Computed values

Calculations on KSrMnCl6 (space group C2/c) with r2SCAN+U+rVV10 yield a Bader volume averaged over K sites of 21.5 Å³, a Bader volume averaged over Sr sites of 19.3 Å³, a Bader volume averaged over Mn sites of 9.5 Å³ and a Bader volume averaged over Cl sites of 34.4 Å³.